First-principles data

| formula | symmetry | system | method | remark | lowest plasmon energy ħω_p (highest-conductivity or averaged polarization) [eV] |
|---|---|---|---|---|---|
| Mn5Si3-type Y₅Si₃ | - | - | r2SCAN, for the best-conducting or the mean polarisation | above a zero of ε1 at 0.47 eV that is too damped to count | 14.18 |
| orthorhombic Rb₃Cu₅Se₅ | C222₁ | wavelength: 633, thickness: 10 | r2SCAN+rVV10, for the best-conducting or the mean polarisation | - | 1.88 |